Formula & Symmetry & Case & Theory & Result \\
\hline
garnet-type Ca$_{3}$In$_{2}$Si$_{3}$O$_{12}$ & - & - & r2SCAN & B/G 2.01; longitudinal sound velocity v$_{L}$ 7.32 km/s; transverse elastic wave velocity v$_{t}$ 4.00 km/s; average speed of sound 4.46 km/s; Debye temperature θ$_{D}$ 585 K; glass limit of κ$_{lat}$ 1.7 W m⁻¹ K⁻¹ \\
PdZn$_{2}$ & P-3m1 & - & SevenNet-0 (machine-learned potential) & lowest optical phonon frequency at Γ (imaginary shown as negative) 76.90 cm-1 \\
MgGa2Se4 & I-4 & at 300 K & r2SCAN+rVV10 & ω at 50% κ$_{ph}$ accumulation (100 nm grains) 49 cm-1; ω at 90% κ$_{ph}$ accumulation (100 nm grains) 100 cm-1 \\
Cu2In2Te3S & C2 & - & r2SCAN & computed smallest valence-to-conduction band gap at the same k-point 0.414 eV \\